## IrPt2Sn4 (R-3m, rhombohedral)
r2SCAN results
plasma frequency: 5.80 eV
RMS Fermi velocity: 9.16 ×10⁵ m/s
ρλ: 13.7 ×10⁻¹⁶ Ω m²
smallest intraband plasma frequency: 3.91 eV
largest intraband plasma frequency: 6.54 eV
ρλ along the most favorable axis: 10.8 ×10⁻¹⁶ Ω m²

## Ca6Ga2N (Fm-3m)
r2SCAN results
energy above hull (E_hull): 26 meV atom⁻¹
cohesive energy: 3.10 eV per atom
calculated density: 2.75 g/cc

## full-Heusler YPd2Pb
r2SCAN results
Y-projected mean phonon frequency: 136 1/cm
Pd-projected mean phonon frequency: 70 1/cm
Pb-projected mean phonon frequency: 81 1/cm

## La2RhAuC (P4/mmm, tetragonal)
HSE06 results
theoretical energy gap: 0.0 eV

## CsVO2(SeO3) (P21, monoclinic)
r2SCAN results
G: 12.3 GPa
E: 32.1 GPa
Poisson's ratio σ: 0.31
calculated density: 3.83 g/cc
bulk modulus: 26.8 GPa
universal anisotropy index A^U: 0.61

## α-quartz silica (P3221, trigonal), S(O)–Hf(Si) complex
HSE06 results
(+/0) charge transition level above the VBM: 2.13 eV
(+/0) charge transition level below the CBM: 5.66 eV

## TiPtGa (P63/mmc, hexagonal)
r2SCAN results
G: 60 GPa
E: 160 GPa

## TaBSe (R-3m, rhombohedral)
r2SCAN+rVV10 results
layer exfoliation energy: 25.8 meV/Å²
per-atom exfoliation energy: 39 meV atom⁻¹
monolayer DOS at EF: 0.16 per eV per atom
monolayer WF: 4.89 eV
monolayer thickness excluding van der Waals radii: 6.63 Å

## Zr2N (R-3m, rhombohedral)
r2SCAN results
lowest zone-centre optic mode frequency (negative when imaginary): 158.4 1/cm

## pyrochlore bismuth ruthenate
r2SCAN results
bulk modulus K: 189 GPa

## M-holmium tantalate, Ti(Ta)
HSE06 results
remark: further charges may be stable; 4f levels left out
(+/−) charge transition level above the VBM: 0.97 eV
(+/−) charge transition level below the CBM: 4.74 eV
(−/2−) charge transition level above the VBM: 4.92 eV
(−/2−) charge transition level below the CBM: 0.80 eV

## Y3VB7 (Cmcm)
r2SCAN results
plasma frequency: 2.34 eV
RMS Fermi velocity: 3.03 ×10⁵ m/s
ρλ: 29.2 ×10⁻¹⁶ Ω m²
smallest intraband plasma frequency: 1.75 eV
largest intraband plasma frequency: 3.00 eV
ρλ along the most favorable axis: 18.7 ×10⁻¹⁶ Ω m²

## La4Ni3Ge12 (Pmm2, orthorhombic)
r2SCAN results
ρλ along the worst axis: 182 ×10⁻¹⁶ Ω m²

## CaMg2P2 (P-3m1, trigonal)
MACE-MPA-0 (machine-learned potential) results
lowest zone-centre optic mode frequency (negative when imaginary): 151.7 1/cm

## MgInVO4 (C2/m)
r2SCAN+U results
energy above hull (E_hull): 62 meV atom⁻¹
calculated density: 5.11 g/cc

## ordered W0.625Mo0.375 (R32, rhombohedral), (10-10)-oriented surface, t_film = 4.1 Å
r2SCAN+SOC results
electronic density of states near the Fermi level (within about 0.2 eV): 0.944 states/eV per atom

## Sc2Pd2Zn3 (C2/m, monoclinic)
r2SCAN results
elastic constant C46: 0.6 GPa

## CuAu2 (C2/m, monoclinic)
r2SCAN results
n(Cu 3d) per atom summed over filled states: 9.8
normalized first moment of the occupied Cu 3d projected density of states about EF: -2.54 eV
n(Au 5d) per atom summed over filled states: 9.8
normalized first moment of the occupied Au 5d projected density of states about EF: -4.54 eV

## LaY2In6 (P6/mmm, hexagonal)
r2SCAN results
G: 30.4 GPa
E: 78.2 GPa
Poisson's ratio σ: 0.29
calculated density: 7.09 g/cc
bulk modulus: 60.8 GPa
universal anisotropy index A^U: 1.1

## CuPdO3 (Cmc21)
r2SCAN results
mean atomic volume: 10 Å³ per atom

## cobalt metaphosphate (CoP2O6) (C2/c, monoclinic)
r2SCAN+U results
net magnetic moment μ: 0.0 μB/atom

## C2H6CoO6 (P21/c, monoclinic)
r2SCAN+U+rVV10 results
B/G: 2.40
longitudinal speed of sound: 4.61 km/s
transverse acoustic velocity: 2.38 km/s
average sound velocity: 2.67 km/s
θ_Debye: 379 K
κL,min: 1.2 W m⁻¹ K⁻¹

## Cs4AuI2Cl (P2/m, monoclinic)
PBEsol results
remark: doubtful
electron band mass: 0.56 m₀

## calcium peroxide (CaO2) (C2/c, monoclinic)
HSE06 results
theoretical Eg^dir: 5.32 eV
theoretical band-gap energy (incl. SOC): 5.30 eV